Simulation summary

formula & space group & theory & remark & result \\
\hline
Zn$_{2}$SnO$_{4}$ & Cmmm, orthorhombic & hybrid DFT (HSE06) & - & cell volume (14 atoms) 165.2 Å³ \\
H5IO3 & Pc & r2SCAN+D4 & - & cell volume V (Z = 2) 223.0 Å³ \\
Nd$_{3}$TmO$_{6}$ & R-3, rhombohedral & DFT (r2SCAN) & - & volume of the unit cell (hexagonal axes, 60 atoms) 984.0 Å³ \\
Xe & Fm-3m, cubic & rVV10 & doubtful: two programs disagree under rVV10 & volume of the conventional unit cell (4 atoms) 217.6 Å³ \\
MgHfO$_{3}$ & Pm-3m, cubic & AM05 & - & conventional cell volume (Z = 1) 66.36 Å³; volume per atom 13.27 Å³ \\
VPd6Au2 & C2/m & PET-OMat-S (machine-learned potential) & - & unit cell volume (Z = 2) 280.0 Å³ \\
molysite (FeCl3) & R-3 & rVV10 & not the ground state & volume of the unit cell (hexagonal axes) 556.8 Å³; number of atoms in the cell 24; volume per atom 23.20 Å³ \\
Ba$_{4}$AgBiTe$_{2}$ & I4/mmm, tetragonal & r2SCAN+rVV10 & - & conventional cell volume (16 atoms) 694.2 Å³; volume per atom 43.39 Å³ \\
Ag2ScGaSSe3 & P1 & SevenNet-l3i5 (machine-learned potential) & - & unit cell volume (Z = 1) 210.5 Å³ \\
ZrNbCSn & P-3m1 & r2SCAN+D3(BJ)-ATM & - & unit cell volume 134.4 Å³; number of formula units Z 2 \\
Ga$_{3}$AsSb$_{2}$ & P3m1, trigonal & PBE+D3 & - & volume of the conventional unit cell (Z = 1) 166.0 Å³ \\
Ga$_{2}$AlAsSb$_{2}$ & Imm2, orthorhombic & r2SCAN-L & - & conventional cell volume 323.1 Å³; number of formula units Z 2 \\
C$_{2}$H$_{6}$Te$_{2}$ & C2/c, monoclinic & r2SCAN+D4 & - & cell volume V 566.8 Å³; number of atoms in the cell 40; volume per atom 14.17 Å³ \\
Cd$_{4}$Te$_{3}$Se & P-43m, cubic & bond-order (force field) & - & volume of the unit cell 258.5 Å³; number of formula units Z 1 \\
CsTaWO$_{6}$ & P4$_{1}$, tetragonal & DFT (r2SCAN) & - & volume of the conventional unit cell (Z = 4) 562.7 Å³ \\
Sc2Ti3IrO12 & P2 & r2SCAN+U & - & conventional cell volume 394.6 Å³; number of atoms in the cell 36 \\
Cs$_{2}$KAlO$_{3}$ & C2/m, monoclinic & DFT (r2SCAN) & - & unit-cell volume (Z = 4) 582.7 Å³; volume per atom 20.81 Å³ \\
A15 Ta$_{3}$Si & - & PET-OMAD-S (machine-learned potential) & - & unit cell volume 130.2 Å³; number of formula units Z 2 \\
rock-salt SrSe & Fm-3m, cubic & LDA+SOC & - & unit-cell volume (8 atoms) 230.9 Å³ \\
CuRu$_{4}$Ni$_{3}$ & P2/m, monoclinic & DFT (PBEsol) & - & unit cell volume 97.45 Å³; number of atoms in the cell 8 \\
ordered PtGe$_{0.5}$Si$_{0.5}$ & Pmma, orthorhombic & DFT (PBE) & - & volume of the unit cell 125.1 Å³; number of atoms in the cell 8 \\
WZrS$_{2}$Se$_{2}$ & P3m1, trigonal & rVV10 & - & unit cell volume (6 atoms) 132.2 Å³ \\
ZrPd$_{2}$Pt & Cmcm, orthorhombic & DFT (r2SCAN) & - & cell volume 257.8 Å³; number of formula units Z 4 \\
Nd$_{2}$Ni$_{2}$GeSi & P-6m2, hexagonal & PET-OMat-S (machine-learned potential) & - & unit cell volume 120.0 Å³; number of formula units Z 1; volume per atom 20.01 Å³ \\